## BaCu3Al2 (space group Cmcm)
r2SCAN results
avg. Bader charge (Ba): 1.20 e
avg. Bader charge (Cu): -1.20 e
avg. Bader charge (Al): 1.20 e